Simulation summary

When tetragonal FePdPt₂ (space group P4/mmm) (uniaxial [110] strain of -1.5%) is calculated with r2SCAN, the density of electronic states g(E) within roughly 0.2 eV on either side of the Fermi level is 0.649 states/eV per atom, the largest on-site spin moment is 3.565 μ_B, the strain energy is 2.637 meV atom⁻¹ and the uniaxial stress (+ tensile, − compressive) is -4.069 GPa.

We ran r²SCAN+rVV10 on Sr6P2NBr3 (space group C2/m) and found that its effective electron mass at 11° to the [101̄] direction is 0.50 m0, its effective electron mass at 8° to the [101] direction is 0.54 m0 and its electron mass parallel to the b-axis is 0.60 m0.

When the point defect Cr(Cu) in rhombohedral Cu₃VTe₃S (space group R3m) is calculated with r²SCAN with HSE06 band edges, the charge-state transition level (1+/0) referenced to the VBM is 0.03 eV, the charge-state transition level (1+/0) under the CBM is 1.02 eV, the charge-state transition level (0/1-) referenced to the VBM is 0.85 eV and the charge-state transition level (0/1-) under the CBM is 0.19 eV.

We ran r2SCAN on the monoclinic LaPt₂Sb₂(100) surface (space group P2₁/m) (Sb-terminated, with LaPtSb beneath) and found that its WF is 4.06 eV.

We ran r2SCAN on PtAl2 on Ge(001) and found that its γ_int is 0.96 J/m^2.

When tetragonal PdAuAgIn (space group I4̄m2) is calculated with HISS, the Debye temperature (elastic) is 185.6 K.

When tetragonal Ba₂Au₂STeF₂ (space group P4mm) is calculated with PET-MAD-S 1.6 (machine-learned potential), the formation energy per atom is -2.10 eV/atom.

We ran r²SCAN+rVV10 on monoclinic C₂H₅NaO₆P₂Zn (space group P2₁/c) and found that its me* is 0.71 m0.

We ran HSE06 on monoclinic Cd₅ZnS₄TeSe (space group Pm) and found that its energy relative to the composition-weighted average of Cd₅ZnS₄Se₂ and Cd₅ZnS₄Te₂ in their Pmm2 forms is 0.843 meV atom⁻¹.

We ran HSE06 on hexagonal SrPdAg₄ (space group P6̄m2) ((101̄0) in-plane biaxial strain of -2%) and found that its density of electronic states g(E) within roughly 0.2 eV on either side of the Fermi level is 0.274 states/eV per atom, its strain energy is 7.306 meV atom⁻¹ and its avg. in-plane stress (+ = tension) is -2.752 GPa.

When hexagonal BeZn₂STe₂ (space group P6₃mc) is calculated with r²SCAN+rVV10+SOC, the me* is 0.19 m0.

We ran HSE06 on monoclinic C₁₀H₈CdN₆Se₂ (space group P2₁/c) and found that its calculated lowest direct bandgap is 3.62 eV and its calculated SOC-corrected band gap is 3.57 eV.

When tetragonal Hf₂Ni₂Rh₄B (space group I4/mmm) is calculated with r2SCAN, the local magnetic moment on Ni is 0.18 μ_B and the local magnetic moment on Rh is 0.06 μ_B.

When CaRuP (space group P4/nmm) is calculated with HSE06, the density of electronic states g(E) within roughly 0.2 eV on either side of the Fermi level is 0.545 states/eV per atom.

We ran PBEsol on YPtPdIn (space group F-43m) and found that its minimum optical phonon frequency ω_min at the Γ point (imaginary modes negative) is 71.71 cm^-1.

We ran PET-OMAD-S (machine-learned potential) on TlZnSbBr6 (space group P312) (on the lattice of TlCdSbBr6) and found that its arithmetic mean of the Voigt and Reuss shear moduli is 5.37 GPa, its aggregate Young's modulus Y (VRH) is 14.22 GPa, its c11 is 28.95 GPa, its c12 is 16.43 GPa, its c13 is 8.61 GPa and its c33 is 12.38 GPa.